Computed values

[r2SCAN] GdAu in Cmcm, orthorhombic: volume of the unit cell (Z = 8) = 384.8 Å³, volume per atom = 24.05 Å³
[r2SCAN] Na₆CaTi₇Te₁₄ in P3̄, trigonal: volume of the unit cell (Z = 1) = 758.5 Å³
[r2SCAN+U] MoO(PO4) in P4/n: volume of the unit cell (14 atoms) = 164.4 Å³
[r2SCAN+rVV10] NaTh₂O₂Te₂Cl in I4/mmm, tetragonal: volume of the unit cell (Z = 2) = 394.6 Å³, volume per atom = 24.66 Å³
[HSE06] Ta₃NbN₄O₄ in P1, triclinic: volume of the unit cell (12 atoms) = 127.1 Å³
[PBEsol] TmMn₂Ge₂ in I4/mmm, tetragonal: volume of the unit cell = 161.0 Å³, number of formula units Z = 2
[PBEsol] WMo₅ in Cmmm, orthorhombic: volume of the unit cell = 184.7 Å³, number of formula units Z = 2
[PET-OMAD-S (machine-learned potential)] Al6N5P in R3: volume of the unit cell (hexagonal axes) = 424.8 Å³, number of formula units Z = 3
[PBE+U] Rb₂Mn₃O₄ in C2/c, monoclinic: volume of the unit cell = 628.6 Å³, number of formula units Z = 4
[r2SCAN] Pt₂Ag₅ in C2/m, monoclinic: volume of the unit cell (14 atoms) = 232.7 Å³
[r2SCAN+rVV10] Rb₂CeSe₃ in C2/m, monoclinic: volume of the unit cell (Z = 4) = 803.5 Å³
[PBEsol] Ti₃NiS₆ in R3̄, rhombohedral: volume of the unit cell (hexagonal axes, Z = 3) = 480.0 Å³